Calculated properties

## sodium silver zirconium fluoride (NaAgZr2F11) [#2]
r²SCAN results
energy above hull (E_hull): 26 meV/atom
cohesive energy per atom: 5.03 eV per atom
mass density: 3.87 g/cm³

## cesium thulium yttrium sulfide (Cs3TmY2S6) [#12]
r2SCAN+rVV10 results
remark: 4f levels left out
energy above hull (E_hull): 3 meV/atom
mass density: 4.58 g/cm³

## BaGe2As2 [P42mc]
r2SCAN+rVV10 results
energy above hull (E_hull): 0.0 meV/atom
cohesive energy per atom: 3.93 eV per atom
mass density: 5.43 g/cm³
expt.: density = 5.37 g/cm³ (single crystal, measured density)

## Cs2Ge2O7Zr [#15]
r²SCAN results
energy above hull (E_hull): 0.0 meV/atom
cohesive energy per atom: 5.29 eV per atom
mass density: 5.17 g/cm³

## Ba-Mg-Zn compound Ba3Mg3Zn2 [#63]
r²SCAN results
energy above hull (E_hull): 110 meV/atom
cohesive energy per atom: 1.81 eV per atom
mass density: 3.87 g/cm³

## silver copper platinum oxide (Ag2CuPtO4) [#10]
r2SCAN+U results
energy above hull (E_hull): 0.0 meV/atom
mass density: 8.51 g/cm³
formation energy per atom including spin-orbit coupling: -0.575 eV per atom

## aluminium vanadate [#2]
r²SCAN results
energy above hull (E_hull): 0.0 meV/atom
cohesive energy per atom: 6.13 eV per atom
mass density: 3.33 g/cm³

## lithium nickel fluoride (Li6NiF8) [#225]
r2SCAN+U results
energy above hull (E_hull): 30 meV/atom
mass density: 3.12 g/cm³

## C2HgNa2O6 [#148]
r²SCAN results
energy above hull (E_hull): 15 meV/atom
cohesive energy per atom: 4.65 eV per atom
mass density: 4.67 g/cm³
formation energy per atom including spin-orbit coupling: -1.478 eV per atom

## Ca3B2N4 [C2/m]
r²SCAN results
energy above hull (E_hull): 90 meV/atom
cohesive energy per atom: 5.47 eV per atom
mass density: 2.63 g/cm³
expt.: Ca3B2N4 (β, cubic, Im-3m): density = 2.511 g/cm³ (calculated from X-ray cell)

## rubidium magnesium bismuth arsenide (RbMg4Bi2As) [#123]
r2SCAN+rVV10 results
energy above hull (E_hull): 19 meV/atom
cohesive energy per atom: 2.60 eV per atom
mass density: 4.76 g/cm³
formation energy per atom including spin-orbit coupling: -0.556 eV per atom

## silver scandium hafnium selenide (Ag3Sc3HfSe8) [#166]
r²SCAN results
energy above hull (E_hull): 33 meV/atom
cohesive energy per atom: 4.45 eV per atom
mass density: 6.03 g/cm³
formation energy per atom including spin-orbit coupling: -1.299 eV per atom